DFT results

compound, symmetry, functional, result, expt.
Zn-alloyed CuSn (Zn site fraction 3/10 on the Cu sublattice), -, DFT-r2SCAN, ΔV/V on formation from the elements -2.14 %; formation energy -0.0292 eV/atom; E(compound) − E(competing phases) 0.028 eV/atom, -
Au₂ThSi₂, No. 139, DFT-r2SCAN, energy above the ground-state hull 2 meV atom⁻¹; E_coh 5.00 eV/atom; electronic DOS g(EF) 0.30 per eV per atom; bare electronic specific heat coefficient γ 3.50 mJ/(mol K²); ρ 11.83 g/cc; heat of formation with spin-orbit effects included -0.594 eV/atom, -
LaTe₂, No. 28, r2SCAN+rVV10, energy above the ground-state hull 0.0 meV atom⁻¹; E_coh 4.72 eV/atom; electronic DOS g(EF) 0.09 per eV per atom; bare electronic specific heat coefficient γ 0.66 mJ/(mol K²); ρ 6.81 g/cc; heat of formation with spin-orbit effects included -1.637 eV/atom, "LaTe2 (Fe2As structure, P4/nmm): density = 6.82 g/cm³"
MgMnIn4S8, R3m, DFT-r2SCAN, vibrational entropy S_vib at T = 50 K 46 J/(mol K); vibrational entropy S_vib at T = 100 K 140 J/(mol K); vibrational entropy S_vib at T = 200 K 309 J/(mol K); vibrational entropy S_vib at T = 298 K 433 J/(mol K); vibrational entropy S_vib at T = 600 K 665 J/(mol K); vibrational entropy S_vib at T = 1000 K 841 J/(mol K), -
Au₆RhSr₁₂, No. 148, DFT-r2SCAN, energy above the ground-state hull 33 meV atom⁻¹; E_coh 3.05 eV/atom; electronic DOS g(EF) 0.47 per eV per atom; bare electronic specific heat coefficient γ 21.1 mJ/(mol K²); ρ 5.46 g/cc; heat of formation with spin-orbit effects included -0.553 eV/atom, -
AlCu₂Mg₃La₂, No. 8, DFT-r2SCAN, energy above the ground-state hull 28 meV atom⁻¹; E_coh 3.27 eV/atom; electronic DOS g(EF) 0.64 per eV per atom; bare electronic specific heat coefficient γ 12.08 mJ/(mol K²); ρ 4.68 g/cc, -
CrTi6S12, C2/m, DFT-r2SCAN, energy above the ground-state hull 1 meV atom⁻¹; E_coh 5.03 eV/atom; electronic DOS g(EF) 0.36 per eV per atom; bare electronic specific heat coefficient γ 16.1 mJ/(mol K²); ρ 3.40 g/cc, -
Mo₂W₂Ta, No. 166, PBEsol+DMFT, coefficient of the T-linear term in the electronic heat capacity 4.905 mJ/(mol K²), -